Computed values

Task: estimate the optPBE-vdW result for InZnAsTe (R3m).
Answer: conventional cell volume (hexagonal axes) 361.0 Å³ and number of formula units Z 3

Task: estimate the r2SCAN+U result for CrLi₃F₆ (P2₁/c).
Answer: unit cell volume 192.2 Å³ and number of formula units Z 2

Q: What does r2SCAN give for Ru₂Sr₃Se₇ (I4/mmm)?
A: The unit cell volume is 592.9 Å³ and the number of formula units Z is 2.

Task: estimate the r2SCAN result for NaGe (I4₁/a).
Answer: unit cell volume 696.3 Å³ and number of formula units Z 16

Q: What does r2SCAN give for SrCuVS3 (Cmcm)?
A: The unit-cell volume is 452.4 Å³, the number of formula units Z is 4 and the volume per atom is 18.85 Å³.

Q: What does r2SCAN+D3(BJ) give for zincblende GaN?
A: The conventional cell volume is 92.86 Å³ and the number of formula units Z is 4.

Task: estimate the r2SCAN+U result for FeCuBaF₆ (P2₁/c).
Answer: unit-cell volume (Z = 4) 517.3 Å³

Task: estimate the r2SCAN+rVV10 result for RbSc3Se4 (P63/mmc).
Answer: unit cell volume (Z = 2) 374.4 Å³

Task: estimate the r2SCAN+rVV10 result for C₆H₃Br₃O₂ (P2₁2₁2₁).
Answer: unit cell volume 787.9 Å³, number of atoms in the cell 56 and volume per atom 14.07 Å³

Q: What does rVV10 give for SbN2SeS (C2/m)?
A: The volume of the unit cell (Z = 4) is 492.6 Å³.

Q: What does BEEF-vdW give for WFeMo₈ (P1̄) (remark: not the ground state)?
A: The volume of the unit cell (Z = 1) is 156.0 Å³.

Q: What does r2SCAN+rVV10 give for NaBaSn2 (Pnma)?
A: The unit cell volume (Z = 4) is 546.7 Å³.